Simulation summary

C12H16Cl4N2O6Pd (P-1, triclinic)
functional: r2SCAN+rVV10
bulk elastic modulus: 19 GPa

Ga5In2P4Sb3 (R3m, rhombohedral)
functional: MACE-MPA-0 (machine-learned potential)
bulk elastic modulus: 52 GPa

Ni2Si2Y (I4/mmm, tetragonal)
functional: DFT-r2SCAN
bulk elastic modulus: 146 GPa

Ni5O8 (C2/m, monoclinic)
functional: r2SCAN+U
bulk elastic modulus: 170 GPa

MnNi4Al (C2/m)
functional: DFT-r2SCAN
bulk elastic modulus: 181 GPa

Er2Ni2Ga (Immm)
functional: DFT-r2SCAN
bulk elastic modulus: 105 GPa

BiCa2OSbSr2 (I4mm, tetragonal)
functional: r2SCAN+rVV10
bulk elastic modulus: 49 GPa

C13H7Cl2FO2 (P2_1, monoclinic)
functional: r2SCAN+rVV10
bulk elastic modulus: 12 GPa

NbPt2V (P4/mmm, tetragonal)
functional: DFT-HSE06
bulk elastic modulus: 264 GPa

Cu2K2S4Th (C2/m, monoclinic)
functional: DFT-r2SCAN
bulk elastic modulus: 41 GPa

Nb3S6Sc (P6_322, hexagonal)
functional: DFT-r2SCAN
bulk elastic modulus: 94 GPa

F3Li4 (P4/nmm, tetragonal)
functional: DFT-r2SCAN
bulk elastic modulus: 37 GPa

Ga2SeTe (R3m, rhombohedral)
functional: PBEsol+D3
bulk elastic modulus: 34 GPa

MoIr2Cu (I4/mmm)
functional: MACE-MPA-0 (machine-learned potential)
bulk elastic modulus: 281 GPa

Ag2Ca3Ga (Cmmm, orthorhombic)
functional: PET-MAD-S 1.6 (machine-learned potential)
bulk elastic modulus: 43 GPa

As8Cd4Ge2SiSn (P-4, tetragonal)
functional: r2SCAN+rVV10
bulk elastic modulus: 64 GPa